Simulation summary

cubic Nb3Cr3N (#227) / r2SCAN / unit cell volume (112 atoms): 1505 Å³
monoclinic Sc6As3Te2Se (#12) / PET-MAD-S 1.6 (machine-learned potential) / unit cell volume (Z = 2): 531.3 Å³ / volume per atom: 22.14 Å³